1. ZnGaAlGeN4 (P21): DFT (r2SCAN) unit cell volume (16 atoms) 178.6 Å³
2. CaY3Cu4 (R-3m): DFT (r2SCAN) unit-cell volume (hexagonal axes) 502.1 Å³, number of formula units Z 3
3. BiSbTe3 (P2/m): PBE+D3(BJ) volume of the conventional unit cell (10 atoms) 327.7 Å³
4. ordered Ga<sub>0.5</sub>Al<sub>0.5</sub>GeSi<sub>2</sub>Te (#166): r²SCAN+rVV10 cell volume (hexagonal axes, 60 atoms) 1471 Å³
5. MgSc<sub>2</sub>ZrO<sub>6</sub> (#146): DFT (r2SCAN) unit-cell volume (hexagonal axes) 348.6 Å³, number of formula units Z 3
6. W<sub>2</sub>ZrS<sub>2</sub>Se<sub>4</sub> (#156): r²SCAN+D3(BJ) cell volume 193.9 Å³, number of atoms in the cell 9
7. Zn<sub>2</sub>TeS (#8): DFT (r2SCAN) unit cell volume 380.0 Å³, number of formula units Z 4, volume per atom 23.75 Å³
8. NiAgAl<sub>3</sub> (#156): DFT (r2SCAN) conventional cell volume 77.02 Å³, number of formula units Z 1
9. Pb4Se3Te (Cm): MACE-MPA-0 (machine-learned potential) (remark: doubtful: the cells may differ in a second way, such as a distortion that only some of them made, so their differences needn't come from the stated change) cell volume 509.0 Å³, number of atoms in the cell 16, volume per atom 31.81 Å³
10. Mg4TeS3 (P-43m): DFT (r2SCAN) volume of the conventional unit cell 200.4 Å³, number of formula units Z 1
11. NaLiHg2I6 (Cm): PET-MAD-S 1.6 (machine-learned potential) cell volume V (20 atoms) 759.9 Å³, volume per atom 37.99 Å³
12. AcNi2Ge (Pnma): DFT (r2SCAN) unit cell volume 292.5 Å³, number of formula units Z 4
13. Cd3SeTe2 (Cm): DFT (LDA) volume of the unit cell (Z = 4) 755.8 Å³
14. Sr<sub>2</sub>ZrTiO<sub>6</sub> (#99): DFT (PBE) conventional cell volume 134.8 Å³, number of formula units Z 1, volume per atom 13.48 Å³
15. zinc-blende BP: PBE+D3(BJ) unit cell volume 91.45 Å³, number of atoms in the cell 8
16. Ra<sub>2</sub>NiCl<sub>6</sub> (#225): r²SCAN+U+rVV10 volume of the conventional unit cell (Z = 4) 908.6 Å³, volume per atom 25.24 Å³
17. W<sub>2</sub>PtPd<sub>3</sub> (#25): r²SCAN+SOC conventional cell volume (Z = 1) 89.44 Å³
18. Ca2CoNi3P4 (P-4m2): DFT (PBEsol) unit cell volume (Z = 1) 139.3 Å³, volume per atom 13.93 Å³
19. In<sub>2</sub>B<sub>3</sub>N<sub>5</sub> (#119): DFT (r2SCAN) unit cell volume (Z = 2) 181.3 Å³
20. ordered Ga<sub>0.5</sub>Al<sub>0.5</sub>P<sub>0.5</sub>Sb<sub>0.5</sub> (#25): TPSS unit-cell volume (4 atoms) 99.38 Å³
21. ScNi<sub>2</sub>Si<sub>2</sub> (#139): DFT (LDA) conventional cell volume (Z = 2) 131.7 Å³
22. NiO (Fm-3m): r²SCAN+rVV10 volume of the conventional unit cell 71.44 Å³, number of formula units Z 4
23. SrCr<sub>2</sub>F<sub>10</sub> (#5): PBE+U cell volume V (Z = 2) 444.1 Å³
24. CsHg<sub>2</sub>AlTe<sub>4</sub> (#23): TM unit cell volume (Z = 2) 599.3 Å³
25. Ca<sub>4</sub>SbSe<sub>2</sub>Cl (#139): DFT (PBEsol) cell volume V 428.2 Å³, number of atoms in the cell 16
26. Sn<sub>2</sub>GeSiO<sub>8</sub> (#12): DFT (r2SCAN) conventional cell volume 246.9 Å³, number of formula units Z 2
27. LaPd4Hg (F-43m): BEEF-vdW cell volume V (Z = 4) 473.3 Å³
28. ZrTi3S8 (R-3m): rVV10 unit cell volume (hexagonal axes) 759.6 Å³, number of formula units Z 3, volume per atom 21.10 Å³
29. Pb<sub>7</sub>SSe<sub>4</sub>Te<sub>2</sub> (#166): DFT (r2SCAN) unit cell volume (hexagonal axes) 1281 Å³, number of atoms in the cell 42
30. KRb3Pt2H4 (P-4m2): DFT (PBEsol) unit cell volume (10 atoms) 253.0 Å³
31. chalcopyrite AgAlS<sub>2</sub> (#122): DFT (PBEsol) (remark: doubtful: two programs disagree under PBEsol) unit cell volume 331.8 Å³, number of formula units Z 4
32. PbFCl-type SrClF: revPBE+D3 unit cell volume (6 atoms) 120.0 Å³, volume per atom 20.00 Å³